{"compound": "tetragonal La2Ni3AuSb4", "space_group": "P-4m2, tetragonal", "method": "r²SCAN", "free-carrier plasma frequency [eV]": 3.21, "rms band velocity at the Fermi level [×10⁵ m/s]": 4.75, "product of resistivity and mean free path [×10⁻¹⁶ Ω m²]": 24.6, "lowest free-carrier plasma energy [eV]": 2.87, "maximum plasma energy ħω_p [eV]": 3.36, "product of resistivity and electron mean free path along the most favourable axis [×10⁻¹⁶ Ω m²]": 21.7}
{"compound": "tetragonal Ca2MgGe2", "space_group": "P4/mbm, tetragonal", "method": "r²SCAN", "free-carrier plasma frequency [eV]": 2.88, "rms band velocity at the Fermi level [×10⁵ m/s]": 4.29, "product of resistivity and mean free path [×10⁻¹⁶ Ω m²]": 28.6, "lowest free-carrier plasma energy [eV]": 2.77, "maximum plasma energy ħω_p [eV]": 3.10, "product of resistivity and electron mean free path along the most favourable axis [×10⁻¹⁶ Ω m²]": 19.2}
{"compound": "Mg16ZnAl12", "space_group": "I-43m", "method": "r²SCAN", "free-carrier plasma frequency [eV]": 4.57, "rms band velocity at the Fermi level [×10⁵ m/s]": 7.04, "product of resistivity and mean free path [×10⁻¹⁶ Ω m²]": 18.0}
{"compound": "tetragonal Cs3Tl2Br7", "space_group": "I4/mmm, tetragonal", "method": "r2SCAN+rVV10", "free-carrier plasma frequency [eV]": 2.26, "rms band velocity at the Fermi level [×10⁵ m/s]": 6.58, "product of resistivity and mean free path [×10⁻¹⁶ Ω m²]": 65.2, "lowest free-carrier plasma energy [eV]": 0.06, "maximum plasma energy ħω_p [eV]": 2.76, "product of resistivity and electron mean free path along the most favourable axis [×10⁻¹⁶ Ω m²]": 43.5}
{"compound": "Ni3AgSb8", "space_group": "R-3", "method": "r²SCAN", "free-carrier plasma frequency [eV]": 3.14, "rms band velocity at the Fermi level [×10⁵ m/s]": 4.96, "product of resistivity and mean free path [×10⁻¹⁶ Ω m²]": 25.8, "lowest free-carrier plasma energy [eV]": 3.12, "maximum plasma energy ħω_p [eV]": 3.19, "product of resistivity and electron mean free path along the most favourable axis [×10⁻¹⁶ Ω m²]": 24.9}
{"compound": "trigonal Pt2RhTe6", "space_group": "P-31m, trigonal", "method": "r2SCAN+rVV10", "free-carrier plasma frequency [eV]": 4.04, "rms band velocity at the Fermi level [×10⁵ m/s]": 9.52, "product of resistivity and mean free path [×10⁻¹⁶ Ω m²]": 30.0, "lowest free-carrier plasma energy [eV]": 3.24, "maximum plasma energy ħω_p [eV]": 4.39, "product of resistivity and electron mean free path along the most favourable axis [×10⁻¹⁶ Ω m²]": 25.8}
{"compound": "ScNi2In", "space_group": "Pmma", "method": "r²SCAN", "free-carrier plasma frequency [eV]": 4.20, "rms band velocity at the Fermi level [×10⁵ m/s]": 3.75, "product of resistivity and mean free path [×10⁻¹⁶ Ω m²]": 11.5, "lowest free-carrier plasma energy [eV]": 3.57, "maximum plasma energy ħω_p [eV]": 4.74, "product of resistivity and electron mean free path along the most favourable axis [×10⁻¹⁶ Ω m²]": 8.74}
{"compound": "trigonal Ti4CSb2P", "space_group": "P-3m1, trigonal", "method": "r²SCAN", "free-carrier plasma frequency [eV]": 2.99, "rms band velocity at the Fermi level [×10⁵ m/s]": 2.83, "product of resistivity and mean free path [×10⁻¹⁶ Ω m²]": 17.1, "lowest free-carrier plasma energy [eV]": 2.66, "maximum plasma energy ħω_p [eV]": 3.56, "product of resistivity and electron mean free path along the most favourable axis [×10⁻¹⁶ Ω m²]": 13.3}
{"compound": "tetragonal Ti2MnPt", "space_group": "P4/mmm, tetragonal", "method": "r²SCAN", "free-carrier plasma frequency [eV]": 5.28, "rms band velocity at the Fermi level [×10⁵ m/s]": 4.43, "product of resistivity and mean free path [×10⁻¹⁶ Ω m²]": 8.70, "lowest free-carrier plasma energy [eV]": 4.93, "maximum plasma energy ħω_p [eV]": 5.91, "product of resistivity and electron mean free path along the most favourable axis [×10⁻¹⁶ Ω m²]": 7.12}
{"compound": "ScPtAl4", "space_group": "Cmcm", "method": "r²SCAN", "free-carrier plasma frequency [eV]": 4.05, "rms band velocity at the Fermi level [×10⁵ m/s]": 6.13, "product of resistivity and mean free path [×10⁻¹⁶ Ω m²]": 19.7, "lowest free-carrier plasma energy [eV]": 2.48, "maximum plasma energy ħω_p [eV]": 5.04, "product of resistivity and electron mean free path along the most favourable axis [×10⁻¹⁶ Ω m²]": 13.2}
{"compound": "SrCaPt10", "space_group": "Pmmm", "method": "r²SCAN", "free-carrier plasma frequency [eV]": 4.78, "rms band velocity at the Fermi level [×10⁵ m/s]": 5.59, "product of resistivity and mean free path [×10⁻¹⁶ Ω m²]": 12.8, "lowest free-carrier plasma energy [eV]": 4.41, "maximum plasma energy ħω_p [eV]": 5.40, "product of resistivity and electron mean free path along the most favourable axis [×10⁻¹⁶ Ω m²]": 9.46}
{"compound": "tetragonal BaIrAsF", "space_group": "P4/nmm, tetragonal", "method": "r²SCAN", "free-carrier plasma frequency [eV]": 3.02, "rms band velocity at the Fermi level [×10⁵ m/s]": 4.68, "product of resistivity and mean free path [×10⁻¹⁶ Ω m²]": 25.5, "lowest free-carrier plasma energy [eV]": 0.27, "maximum plasma energy ħω_p [eV]": 3.69, "product of resistivity and electron mean free path along the most favourable axis [×10⁻¹⁶ Ω m²]": 17.1}
{"compound": "HfRh6As4", "space_group": "P-6m2", "method": "r²SCAN", "free-carrier plasma frequency [eV]": 2.60, "rms band velocity at the Fermi level [×10⁵ m/s]": 2.89, "product of resistivity and mean free path [×10⁻¹⁶ Ω m²]": 22.7, "lowest free-carrier plasma energy [eV]": 2.26, "maximum plasma energy ħω_p [eV]": 3.18, "product of resistivity and electron mean free path along the most favourable axis [×10⁻¹⁶ Ω m²]": 15.3}
{"compound": "L12 Ni3Pd", "space_group": "Pm-3m", "method": "r²SCAN", "free-carrier plasma frequency [eV]": 7.06, "rms band velocity at the Fermi level [×10⁵ m/s]": 4.30, "product of resistivity and mean free path [×10⁻¹⁶ Ω m²]": 5.54, "current spin polarization [%]": 26}
{"compound": "hexagonal CeAuCd", "space_group": "P-62m, hexagonal", "method": "r²SCAN", "free-carrier plasma frequency [eV]": 3.41, "rms band velocity at the Fermi level [×10⁵ m/s]": 3.66, "product of resistivity and mean free path [×10⁻¹⁶ Ω m²]": 16.9, "lowest free-carrier plasma energy [eV]": 3.09, "maximum plasma energy ħω_p [eV]": 3.99, "product of resistivity and electron mean free path along the most favourable axis [×10⁻¹⁶ Ω m²]": 11.8}
{"compound": "tetragonal HfZr3Pd12", "space_group": "P4/mmm, tetragonal", "method": "r²SCAN", "free-carrier plasma frequency [eV]": 2.46, "rms band velocity at the Fermi level [×10⁵ m/s]": 3.67, "product of resistivity and mean free path [×10⁻¹⁶ Ω m²]": 40.2, "lowest free-carrier plasma energy [eV]": 2.21, "maximum plasma energy ħω_p [eV]": 2.57, "product of resistivity and electron mean free path along the most favourable axis [×10⁻¹⁶ Ω m²]": 36.9}
{"compound": "orthorhombic Ag6Zn6Sn", "space_group": "Immm, orthorhombic", "method": "r²SCAN", "free-carrier plasma frequency [eV]": 4.81, "rms band velocity at the Fermi level [×10⁵ m/s]": 7.60, "product of resistivity and mean free path [×10⁻¹⁶ Ω m²]": 17.0, "lowest free-carrier plasma energy [eV]": 4.49, "maximum plasma energy ħω_p [eV]": 5.01, "product of resistivity and electron mean free path along the most favourable axis [×10⁻¹⁶ Ω m²]": 15.6}
{"compound": "LiB15", "space_group": "Imma", "method": "r²SCAN", "free-carrier plasma frequency [eV]": 0.82, "rms band velocity at the Fermi level [×10⁵ m/s]": 3.07, "product of resistivity and mean free path [×10⁻¹⁶ Ω m²]": 240, "lowest free-carrier plasma energy [eV]": 0.73, "maximum plasma energy ħω_p [eV]": 0.87, "product of resistivity and electron mean free path along the most favourable axis [×10⁻¹⁶ Ω m²]": 213}
{"compound": "tetragonal RaHg4", "space_group": "I4/mmm, tetragonal", "method": "r²SCAN", "free-carrier plasma frequency [eV]": 4.09, "rms band velocity at the Fermi level [×10⁵ m/s]": 6.61, "product of resistivity and mean free path [×10⁻¹⁶ Ω m²]": 20.8, "lowest free-carrier plasma energy [eV]": 3.78, "maximum plasma energy ħω_p [eV]": 4.23, "product of resistivity and electron mean free path along the most favourable axis [×10⁻¹⁶ Ω m²]": 19.4}
{"compound": "tetragonal Pt5Zn4In", "space_group": "P4/mmm, tetragonal", "method": "r²SCAN", "free-carrier plasma frequency [eV]": 6.72, "rms band velocity at the Fermi level [×10⁵ m/s]": 10.9, "product of resistivity and mean free path [×10⁻¹⁶ Ω m²]": 12.8, "lowest free-carrier plasma energy [eV]": 6.04, "maximum plasma energy ħω_p [eV]": 7.91, "product of resistivity and electron mean free path along the most favourable axis [×10⁻¹⁶ Ω m²]": 9.66}
{"compound": "tetragonal La2Cu4GaSi3", "space_group": "P-4m2, tetragonal", "method": "r²SCAN", "free-carrier plasma frequency [eV]": 4.78, "rms band velocity at the Fermi level [×10⁵ m/s]": 6.68, "product of resistivity and mean free path [×10⁻¹⁶ Ω m²]": 14.8, "lowest free-carrier plasma energy [eV]": 3.68, "maximum plasma energy ħω_p [eV]": 5.24, "product of resistivity and electron mean free path along the most favourable axis [×10⁻¹⁶ Ω m²]": 12.4}
{"compound": "tetragonal BaPt3In4", "space_group": "P4/mmm, tetragonal", "method": "r²SCAN", "free-carrier plasma frequency [eV]": 4.95, "rms band velocity at the Fermi level [×10⁵ m/s]": 6.68, "product of resistivity and mean free path [×10⁻¹⁶ Ω m²]": 14.1, "lowest free-carrier plasma energy [eV]": 4.08, "maximum plasma energy ħω_p [eV]": 5.33, "product of resistivity and electron mean free path along the most favourable axis [×10⁻¹⁶ Ω m²]": 11.9}
{"compound": "LaPt3Ge", "space_group": "Cmcm", "method": "r²SCAN", "free-carrier plasma frequency [eV]": 3.56, "rms band velocity at the Fermi level [×10⁵ m/s]": 4.50, "product of resistivity and mean free path [×10⁻¹⁶ Ω m²]": 19.6, "lowest free-carrier plasma energy [eV]": 2.57, "maximum plasma energy ħω_p [eV]": 4.50, "product of resistivity and electron mean free path along the most favourable axis [×10⁻¹⁶ Ω m²]": 14.1}
{"compound": "tetragonal MnPt6Sb", "space_group": "P4/mmm, tetragonal", "method": "r²SCAN", "free-carrier plasma frequency [eV]": 2.76, "rms band velocity at the Fermi level [×10⁵ m/s]": 3.16, "product of resistivity and mean free path [×10⁻¹⁶ Ω m²]": 22.7, "lowest free-carrier plasma energy [eV]": 1.71, "maximum plasma energy ħω_p [eV]": 3.16, "product of resistivity and electron mean free path along the most favourable axis [×10⁻¹⁶ Ω m²]": 17.8}
{"compound": "tetragonal Ni6GeAs", "space_group": "P4/mmm, tetragonal", "method": "r²SCAN", "free-carrier plasma frequency [eV]": 3.04, "rms band velocity at the Fermi level [×10⁵ m/s]": 2.65, "product of resistivity and mean free path [×10⁻¹⁶ Ω m²]": 15.8, "lowest free-carrier plasma energy [eV]": 2.73, "maximum plasma energy ħω_p [eV]": 3.18, "product of resistivity and electron mean free path along the most favourable axis [×10⁻¹⁶ Ω m²]": 14.2}
{"compound": "YRh3Si7", "space_group": "R-3c", "method": "r²SCAN", "free-carrier plasma frequency [eV]": 1.57, "rms band velocity at the Fermi level [×10⁵ m/s]": 3.37, "product of resistivity and mean free path [×10⁻¹⁶ Ω m²]": 72.9, "lowest free-carrier plasma energy [eV]": 0.99, "maximum plasma energy ħω_p [eV]": 1.78, "product of resistivity and electron mean free path along the most favourable axis [×10⁻¹⁶ Ω m²]": 57.5}
{"compound": "triclinic NbPd4Cu2", "space_group": "P1, triclinic", "method": "r²SCAN", "free-carrier plasma frequency [eV]": 2.29, "rms band velocity at the Fermi level [×10⁵ m/s]": 2.37, "product of resistivity and mean free path [×10⁻¹⁶ Ω m²]": 25.2, "lowest free-carrier plasma energy [eV]": 1.68, "maximum plasma energy ħω_p [eV]": 2.79, "product of resistivity and electron mean free path along the most favourable axis [×10⁻¹⁶ Ω m²]": 18.2}
{"compound": "tetragonal Hf2PtAu3", "space_group": "P4mm, tetragonal", "method": "r²SCAN", "free-carrier plasma frequency [eV]": 3.62, "rms band velocity at the Fermi level [×10⁵ m/s]": 6.41, "product of resistivity and mean free path [×10⁻¹⁶ Ω m²]": 24.6, "lowest free-carrier plasma energy [eV]": 1.30, "maximum plasma energy ħω_p [eV]": 4.34, "product of resistivity and electron mean free path along the most favourable axis [×10⁻¹⁶ Ω m²]": 17.2}
{"compound": "rhombohedral BaMg2Au4Zn", "space_group": "R-3m, rhombohedral", "method": "r²SCAN", "free-carrier plasma frequency [eV]": 4.54, "rms band velocity at the Fermi level [×10⁵ m/s]": 6.58, "product of resistivity and mean free path [×10⁻¹⁶ Ω m²]": 17.7, "lowest free-carrier plasma energy [eV]": 2.56, "maximum plasma energy ħω_p [eV]": 5.26, "product of resistivity and electron mean free path along the most favourable axis [×10⁻¹⁶ Ω m²]": 13.9}
{"compound": "cubic TiV4Mo", "space_group": "F-43m, cubic", "method": "r²SCAN", "free-carrier plasma frequency [eV]": 3.08, "rms band velocity at the Fermi level [×10⁵ m/s]": 1.51, "product of resistivity and mean free path [×10⁻¹⁶ Ω m²]": 9.94}
{"compound": "triclinic Ag2Br13", "space_group": "P-1, triclinic", "method": "r2SCAN+rVV10", "free-carrier plasma frequency [eV]": 1.93, "rms band velocity at the Fermi level [×10⁵ m/s]": 3.71, "product of resistivity and mean free path [×10⁻¹⁶ Ω m²]": 51.3, "lowest free-carrier plasma energy [eV]": 0.29, "maximum plasma energy ħω_p [eV]": 3.12, "product of resistivity and electron mean free path along the most favourable axis [×10⁻¹⁶ Ω m²]": 20.0}
{"compound": "monoclinic Y4BiSb2Se", "space_group": "P2/m, monoclinic", "method": "r2SCAN+rVV10", "free-carrier plasma frequency [eV]": 3.54, "rms band velocity at the Fermi level [×10⁵ m/s]": 7.44, "product of resistivity and mean free path [×10⁻¹⁶ Ω m²]": 29.3, "lowest free-carrier plasma energy [eV]": 3.52, "maximum plasma energy ħω_p [eV]": 3.55, "product of resistivity and electron mean free path along the most favourable axis [×10⁻¹⁶ Ω m²]": 28.8}